formula, symmetry, method, net magnetic moment [μB/atom]
pyrite-type PtBi2, Pa-3, PBEsol, 0.0